{"compound": "CrIrTe", "space_group": "Cmcm", "system": "under an applied pressure of 4 GPa", "method": "PBEsol+DMFT", "Sommerfeld coefficient γ [mJ/(mol K²)]": 3.429}